## MoTbO4F (P2_1/c), temp. 300 K
r²SCAN results
force from third-order IFCs as % of that from second-order IFCs at classical thermal displacements: 14
4ph percentage of the scattering rate of heat-carrying modes: 18
100 × κC/(κP + κC): 14

## TiSc2CoO6 (R3), temp. 300 K
r²SCAN+U results
force from third-order IFCs as % of that from second-order IFCs at classical thermal displacements: 15
4ph percentage of the scattering rate of heat-carrying modes: 5
100 × κC/(κP + κC): 6

## VZrO4 (C2/m), temp. 300 K
r²SCAN+U results
force from third-order IFCs as % of that from second-order IFCs at classical thermal displacements: 15
4ph percentage of the scattering rate of heat-carrying modes: 12
100 × κC/(κP + κC): 8

## Cu3RbSe2 (P-3m1), temp. 300 K
r²SCAN+rVV10 results
force from third-order IFCs as % of that from second-order IFCs at classical thermal displacements: 26
4ph percentage of the scattering rate of heat-carrying modes: 16
100 × κC/(κP + κC): 17

## Cr (Im-3m), at 300 K
r²SCAN results
force from third-order IFCs as % of that from second-order IFCs at classical thermal displacements: 8
4ph percentage of the scattering rate of heat-carrying modes: 10
100 × κC/(κP + κC): 0.00

## paramontroseite VO2 (Pnma), temp. 600 K
r²SCAN+U results
force from third-order IFCs as % of that from second-order IFCs at classical thermal displacements: 20
4ph percentage of the scattering rate of heat-carrying modes: 10
100 × κC/(κP + κC): 12

## InS (P6_3/mmc), temp. 600 K
r²SCAN+rVV10 results
force from third-order IFCs as % of that from second-order IFCs at classical thermal displacements: 26
4ph percentage of the scattering rate of heat-carrying modes: 24
100 × κC/(κP + κC): 2

## Sr3Al3Ge2SbO14 (P321), at 600 K
r²SCAN results
force from third-order IFCs as % of that from second-order IFCs at classical thermal displacements: 21
4ph percentage of the scattering rate of heat-carrying modes: 24
100 × κC/(κP + κC): 46

## ordered ZnGeAs1.5P0.5 (C2), temp. 600 K
r²SCAN results
force from third-order IFCs as % of that from second-order IFCs at classical thermal displacements: 24
4ph percentage of the scattering rate of heat-carrying modes: 15
100 × κC/(κP + κC): 2

## KSbS2 (C2/c), at 300 K
r²SCAN+rVV10 results
force from third-order IFCs as % of that from second-order IFCs at classical thermal displacements: 22
4ph percentage of the scattering rate of heat-carrying modes: 10
100 × κC/(κP + κC): 10

## BeCdSn2P4 (I-4), at 600 K
r²SCAN results
force from third-order IFCs as % of that from second-order IFCs at classical thermal displacements: 24
4ph percentage of the scattering rate of heat-carrying modes: 15
100 × κC/(κP + κC): 1

## CuAu-I-type PtMn, temp. 600 K
r²SCAN results
force from third-order IFCs as % of that from second-order IFCs at classical thermal displacements: 22
4ph percentage of the scattering rate of heat-carrying modes: 16
100 × κC/(κP + κC): 1

## Ti2CaO5 (Pmmn), temp. 600 K
r²SCAN results
force from third-order IFCs as % of that from second-order IFCs at classical thermal displacements: 22
4ph percentage of the scattering rate of heat-carrying modes: 13
100 × κC/(κP + κC): 19

## Th2O9P2 (Cmce), temp. 300 K
r²SCAN results
force from third-order IFCs as % of that from second-order IFCs at classical thermal displacements: 13

## GaCdAsS (R3m), temp. 300 K
r²SCAN results
force from third-order IFCs as % of that from second-order IFCs at classical thermal displacements: 18
4ph percentage of the scattering rate of heat-carrying modes: 15
100 × κC/(κP + κC): 0.00

## La3AsO3 (C2/m), temp. 300 K
r²SCAN results
force from third-order IFCs as % of that from second-order IFCs at classical thermal displacements: 16
4ph percentage of the scattering rate of heat-carrying modes: 7
100 × κC/(κP + κC): 10